Computed values

* dicopper oxide (space group Pn$\bar{3}$m), missing copper atom complexed with zinc on the copper site: HSE06 (remark: shallow levels aren't counted) only thermodynamically stable charge state 0 e